Be2SnSiAs4 in I-4 by derived from AMSET without the carriers' screening of phonons (r2SCAN's bands fitted to HSE06's, with spin-orbit coupling), and from the phonons' Boltzmann equation (r2SCAN) -> peak figure of merit with electrons at 900 K for the lattice scaled from 300 K 0.291